DFT results

Q: What does r2SCAN give for the 237Np Mössbauer spectrum of Na2Li2NpO4 [C2/m]?
A: The isomer shift against NpAl2 (Np) is -9 mm/s.